First-principles data

Task: estimate the vdW-DF-cx result for a freestanding sheet of Ti$_2$Sn$_3$S$_6$Se$_4$ (space group C2/m) (1 layer).
Answer: cleaving energy 0.3 J/m2

Q: What does r2SCAN+U shifted to the HSE06 gap give for CuNi2AsO6 (space group R3)?
A: The ordinary-ray index of refraction at a wavelength of 589 nm is 1.16 and the refractive index for 589 nm light polarised parallel to the c-axis is 1.59.

Task: estimate the DFT-r2SCAN result for ordered Zr$_2$In$_{0.5}$Ga$_{0.5}$ (space group C2/m).
Answer: wavenumber of the lowest-lying optical phonon at the Brillouin zone centre (negative if imaginary) 63.30 1/cm

Q: What does RPA+ on HSE06's orbitals give for Al$_\text{i}$ diffusion in ZnO (wurtzite, +3 charge state) (remark: In r2SCAN a form with the displaced host atom further from the guest, or the host further rearranged, lies up to 0.3 eV below the lowest compact form; this method missed its lab check)?
A: The migration energy within the (0 0 1) plane is 1.70 eV.

Task: estimate the DFT-r2SCAN result for orthorhombic Cu$_2$GeSe$_3$.
Answer: vibrational free energy at 50 K 27 meV per atom, vibrational free energy at 100 K 22 meV per atom, vibrational free energy at 200 K -1 meV per atom, vibrational free energy at 298 K -34 meV per atom, vibrational free energy at 600 K -180 meV per atom and vibrational free energy at 1000 K -434 meV per atom

Task: estimate the r2SCAN+rVV10 result for the (0001) surface of LaBi2Te4I (space group R3m).
Answer: surface energy σ 0.1 J/m2

Q: What does PET-MAD-S 1.6 (machine-learned potential) give for Pb2HgSnS4 (space group Pmm2)?
A: The atomic volume is 25 Å³/atom.

Task: estimate the DFT-PBEsol result for ordered In$_{0.8}$Al$_{0.2}$Sb (space group I$\bar{4}$m2).
Answer: wavenumber of the lowest-lying optical phonon at the Brillouin zone centre (negative if imaginary) 34.01 1/cm

Q: What does DFT-r2SCAN give for Ta$_4$N$_5$ (space group I4/m)?
A: The unscreened free-electron (Drude) plasma energy is 5.39 eV, the lowest unscreened intraband plasma energy over electric-field directions is 2.97 eV, the energy of the lowest plasmon mode is 3.05 eV, the interband absorption onset energy is 0.80 eV, the photon-energy span of the clear window above the plasmon is 0.00 eV and the plasmonic quality factor −ε$_1$/ε$_2$ at 633 nm is 0.05.

Task: estimate the r2SCAN shifted to the HSE06 gap result for LaAgCu$_2$F$_8$ (space group I$\bar{4}$).
Answer: photon energy at which the direct absorption coefficient reaches 1 μm⁻¹ 3.88 eV, theoretical absorption edge offset above E$_g$ 0.13 eV, photon energy at which the direct absorption coefficient reaches 10 μm⁻¹ 3.88 eV, direct absorption coefficient at 589 nm 0.00 per μm and ideal PCE at 0.5 μm absorber thickness (direct transitions only) 0.1 %

Task: estimate the BEEF-vdW result for Sb$_4$AsTe$_7$ (space group P$\bar{3}$m1).
Answer: N(E) within ~0.4 eV of E$_F$ 0.372 states/eV per atom

Q: What does DFT-r2SCAN give for Ni$_4$Sb$_3$Se$_5$ (space group R3)?
A: The ω$_p$ is 2.85 eV, the r.m.s. Fermi speed is 3.44 ×10⁵ m/s, the interconnect figure of merit ρλ is 22.1 ×10⁻¹⁶ Ω m², the smallest principal plasma frequency is 2.66 eV, the largest principal plasma frequency is 3.21 eV and the ρλ product along the best axis is 17.6 ×10⁻¹⁶ Ω m².

Task: estimate the DFT-r2SCAN result for EuMn$_2$P$_2$ (space group P$\bar{3}$m1).
Answer: Pugh ratio (K/G) 1.22, longitudinal wave speed c$_L$ 4.85 km s⁻¹, transverse speed of sound 3.03 km s⁻¹, Debye velocity 3.34 km s⁻¹, Debye temperature θ$_D$ 367 K and minimum lattice thermal conductivity 0.83 W/mK

Q: What does DFT-r2SCAN give for Sr$_2$Nb$_2$O$_7$ (space group Cmcm)?
A: The E_above_hull is 6 meV per atom, the energy of cohesion is 6.50 eV/atom and the D$_{calc}$ is 5.10 g cm⁻³.
In the lab, Sr2Nb2O7 (Cmc21) shows a density of 5.206 g/cm³ (from XRD lattice parameters).

Q: What does r2SCAN+rVV10 give for Hf$_{29.1}$Y$_{5.1}$O$_{65.8}$ glass (remark: a learned potential made the glass)?
A: The material density is 8.892 g cm⁻³, the Young's modulus (Y) is 137.008 GPa, the mean cationic coordination number ⟨CN⟩ is 6.402, the average distance between bonded atoms is 2.133 Å and the formation energy is -3.758 eV/atom.

Task: estimate the DFT-r2SCAN result for Rb$_2$YbP$_2$O$_7$ (space group C2/c).
Answer: ω$_p$ 0.63 eV, r.m.s. Fermi speed 1.52 ×10⁵ m/s, interconnect figure of merit ρλ 447 ×10⁻¹⁶ Ω m², smallest principal plasma frequency 0.62 eV, largest principal plasma frequency 0.64 eV and ρλ product along the best axis 430 ×10⁻¹⁶ Ω m²

Task: estimate the DFT-r2SCAN result for ordered Cd$_{0.5}$Zn$_{0.5}$S (space group Pmc2$_1$).
Answer: maximum longitudinal piezoelectric coefficient e$_{33}$* 0.33 C m⁻², maximum longitudinal piezoelectric strain coefficient 4.9 pC/N, largest piezoelectric shear constant d 8.6 pC/N, absolute hydrostatic piezoelectric constant d$_h$ 0.7 pC/N, largest longitudinal open-circuit electric field per unit uniaxial stress 59.0 mV m/N and largest electromechanical coupling k_t² 1.1 %

Task: estimate the r2SCAN+rVV10 result for tetragonal MgF$_2$(100) deposited on cubic NiSi$_2$(110) (remark: this method missed its lab check).
Answer: film material's bulk static relative permittivity normal to the interface 5.29 and bulk electronic dielectric constant of the film material normal to the interface 1.96

Q: What does DFT-HSE06 give for Al on Ge's site next to Hf on Ge's site in α-quartz GeO2 (space group P3121) (remark: shallow levels aren't counted)?
A: The lowest stable charge state q$_{min}$ is -1 e.

Q: What does DFT-r2SCAN give for the 119Sn Mössbauer spectrum of ZrNi9Sn2 (space group P4/mmm)?
A: The Sn isomer shift relative to CaSnO$_3$ or SnO$_2$ is 1.39 mm/s, the nuclear quadrupole splitting of Sn is -0.04 mm/s, the main component V$_{zz}$ of the EFG tensor at Sn is 0.44 ×10²¹ V/m² and the η$_Q$(Sn) is 0.00.

Q: What does DFT-r2SCAN give for Sc$_5$Al$_2$As (space group I4/mcm)?
A: The interband ε$_2$ at 3 eV is 9.8 and the interband ε$_2$ at 5 eV is 7.2.

Q: What does r2SCAN+U give for MnTiO$_4$ (space group Cccm)?
A: The ΔE to next VB (same spin) is 0.03 eV.

Q: What does DD-PBE0 give for Rb$_2$PtH$_4$ (space group I4/mmm) (on the lattice of K2PtH4)?
A: The theoretical lowest direct band-gap energy E$_{dir}$ is 5.285 eV.

Task: estimate the DFT-r2SCAN result for the (110) face of ZrTiCoPd (space group P4mm) (8.3 Å film).
Answer: mean distance to the closest neighbouring atom 2.517 Å, slab thickness between the outermost nuclei 6.454 Å and min. internuclear distance 2.316 Å